Task: estimate the r2SCAN+rVV10 result for C32H26CuN8O10 (space group P-1).
Answer: nearest-neighbour bond length d(Cu–N) 2.00 Å

Q: What does r2SCAN+rVV10 give for monoclinic SmLa2K3Te6 (space group C2/m, #12)?
A: The m_h* along b is 0.53 m_0, the effective mass of holes in the a direction is 0.54 m_0 and the hole effective mass m_h* normal to the (001) plane is 2.3 m_0.

Q: What does r²SCAN give for Ca2PtP2 (space group C2/m)?
A: The heat of formation is -1.2 eV per atom.

Task: estimate the r2SCAN+rVV10 result for orthorhombic MgSr2Sb2 (space group Cmc21, #36) (600 K).
Answer: cubic anharmonic force as a percentage of the harmonic force at classical thermal displacements 26, percent 4-phonon contribution to τ⁻¹ of heat-carrying phonons 11 and wave-like tunneling share of κ_L in percent 13

Task: estimate the r2SCAN + SOC result for CrFeSi (space group Cmmm).
Answer: magnetocrystalline anisotropy coefficient 0.69 MJ/m³ and magnetic anisotropy energy (MAE) 0.071 meV per magnetic atom

Q: What does HSE06 give for F on O's site in Mg2OSe (space group Pmmn)?
A: The (+1/0) defect level above the top of the valence band is 3.55 eV and the (+1/0) defect level below the bottom of the conduction band is 0.02 eV.

Q: What does PBEsol give for cubic CuRuHf2 (space group Fm-3m, #225) (-0.8% uniaxial deformation along [110])?
A: The min. optical phonon freq. at Γ (imag. as negative) is 117.1 cm-1.

Q: What does r²SCAN give for trigonal PtBiSbO6 (space group P-31c, #163)?
A: The Fröhlich α (electrons) is 2.25, the polaron binding energy for electrons is 101 meV, the electron polaron effective mass is 1.5 m_0, the hole Fröhlich parameter α_h is 2.91, the polaron binding energy E_p (holes) is 133 meV and the effective mass of the hole polaron is 3.3 m_0.

Q: What does PBEsol give for tetragonal Al2Co3V (space group P4/mmm, #123) (-1.2% uniaxial deformation along [001])?
A: The unit cell dimension a is 2.835 Å, the c lattice constant is 8.518 Å, the density ρ is 6.834 g cm⁻³, the avg. NN distance r_NN is 2.440 Å, the shortest Co nearest-neighbour distance is 2.433 Å and the maximum first-shell Co–neighbour separation r_max is 2.879 Å.

Task: estimate the r²SCAN result for monoclinic Ni2CoCa4C5 (space group C2/m, #12).
Answer: C–C nearest-neighbor distance 1.29 Å, nearest-neighbour bond length d(Ni–C) 1.79 Å, nearest-neighbour bond length d(Co–C) 1.88 Å and nearest-neighbour bond length d(Ca–C) 2.55 Å

Q: What does r²SCAN give for the 193Ir Mössbauer spectrum of tetragonal Ir2NiScB (space group P4/mmm, #123)?
A: The isomeric shift of iridium referred to Ir metal is -0.05 mm/s.

Task: estimate the r²SCAN result for the (111) surface of HfZr4TiSi4 (space group P4/m).
Answer: vacuum work function 4.1 eV